Simulation summary

formula, symmetry, theory, remark, result
Ga3AlSbAs3, Amm2, MACE-MPA-0 (machine-learned potential), -, conventional cell volume (16 atoms) 402.0 Å³
Zr3V2Zn, P4/mmm, HISS, "not the ground state; doubtful: the run may have ended in a false, metastable or unconverged electronic or spin state", volume of the unit cell (Z = 1) 112.3 Å³
Ba4FeCuO4F4, Cmmm, SevenNet-l3i5 (machine-learned potential), -, conventional cell volume (Z = 2) 472.2 Å³
In3Se2Cl5, P3, HSE06+D3, -, volume of the unit cell (Z = 2) 516.4 Å³
epsilon-Ag3Sn, Pmmn, LDA, -, volume of the unit cell 140.3 Å³; number of atoms in the cell 8
Cs3Y2Sb3, Pmmn, r2SCAN, -, cell volume V 720.8 Å³; number of formula units Z 2
Cs2CuInBr6, Fm-3m, MACE-MPA-0 (machine-learned potential), -, cell volume V 1315 Å³; number of formula units Z 4; volume per atom 32.87 Å³
CuAl3, Pm-3m, r2SCAN+rVV10, -, unit cell volume (Z = 1) 58.40 Å³
Mg8Hg7TcSe8S8, R3m, r2SCAN+rVV10, -, "unit cell volume (hexagonal axes, Z = 3) 2451 Å³; volume per atom 25.53 Å³"
MgZnSn2O6, Pmc2_1, PBE, -, cell volume 228.6 Å³; number of formula units Z 2
Mg4Pd2CuAu, R-3m, r2SCAN, -, volume of the conventional unit cell (hexagonal axes) 385.0 Å³; number of formula units Z 3; volume per atom 16.04 Å³
Ba2La2ZnW2O12, R-3, HSE06, -, volume of the conventional unit cell (hexagonal axes) 773.9 Å³; number of formula units Z 3
Hf2Sn3O10, C2/m, r2SCAN, -, unit-cell volume (Z = 2) 363.9 Å³
Na6Se5O, P3, PBEsol, -, unit cell volume (12 atoms) 292.6 Å³
LaSbTe3, Pm, r2SCAN+rVV10, -, cell volume (Z = 4) 645.2 Å³
Ca3Ta2O3Te4, P63, SevenNet-l3i5 (machine-learned potential), -, volume of the unit cell (24 atoms) 573.3 Å³; volume per atom 23.89 Å³